Calculated properties

Compound	Symmetry	Method	Clamped-ion permittivity ε_∞ computed with the r2SCAN functional	experimental value
GaS	R-3m	r²SCAN	5.85	GaS (hexagonal, P63/mmc): electronic permittivity = 6.7 (in the basal plane)
YSc3O6	Ia-3	r²SCAN	4.15	-
TlInF6	P1	r²SCAN	2.92	-
BaGe2	Pnma	r²SCAN	11.53	-
B2O3	Aea2	r²SCAN	2.94	-
Al2PSb	P-4m2	r²SCAN	8.93	-
Li2NbO4Ta	Pmma	r²SCAN	7.62	-
Al4O15Sr6Y2	P2/c	r²SCAN	3.28	-
CaCd2P2	P-3m1	r²SCAN	9.90	-